{"compound": "C₁₀H₁₆O₅", "space_group": "P1", "method": "r²SCAN+rVV10", "electron density of states mass [m_e]": 1.5, "effective density of conduction states at 300 K [per cm³]": 4.6e+19, "distance to the next conduction band [eV]": 1.08, "hole mass [m_e]": 7.7, "hole density of states mass [m_e]": 9.2, "effective density of valence states at 300 K [per cm³]": 7e+20}
{"compound": "CsP₇", "space_group": "Pbcm", "system": "(100) facet, outermost layer P, subsurface 2 P", "method": "r²SCAN+rVV10", "surface energy [J/m²]": 0.23}
{"compound": "nickel phosphorus triselenide", "space_group": "C2/m", "system": "ε_biax = +3.6% in the (001) plane, all other strains zero", "method": "optB86b-vdW", "remark": "not the ground state", "density of states within about 0.2 eV of the Fermi level [states/eV per atom]": 0.532, "spin polarisation near the Fermi level [%]": 12.05, "largest spin moment on one atom [μB]": 1.046}
{"compound": "KGaSnTe3", "space_group": "Cmcm", "method": "r²SCAN+rVV10", "mean Bader charge (K) [e]": 0.81, "mean Bader charge (Ga) [e]": 0.62, "mean Bader charge (Sn) [e]": 0.75, "mean Bader charge (Te) [e]": -0.73}
{"compound": "Ni₉Sc₂V", "space_group": "P4/mmm", "method": "r²SCAN", "states at the Fermi level per eV per atom of its element (Sc 3d)": 0.064, "states at the Fermi level per eV per atom of its element (V 3d)": 0.27, "states at the Fermi level per eV per atom of its element (Ni 3d)": 0.43}
{"compound": "AgYTe₂(001) contacted by TaC(100)", "method": "r²SCAN+rVV10 with HSE06 band edges", "remark": "this method failed a lab check: a barrier's change between two metals on one substrate", "electron barrier [eV]": 0.487, "hole barrier [eV]": 0.950}
{"compound": "CaSe₄Y₂", "space_group": "Pnma", "method": "r²SCAN+rVV10", "energy above hull [meV/atom]": 0.0, "cohesive energy [eV/atom]": 5.34, "density [g/cm³]": 4.77, "experiment": "CaSe4Y2 (Yb3Se4 type): density = 4.47 g/cm³ (X-ray)"}
{"compound": "InAuO2", "space_group": "P63/mmc", "method": "SevenNet-0 (machine-learned potential)", "remark": "without LO-TO splitting", "highest zone-center phonon [cm⁻¹]": 585}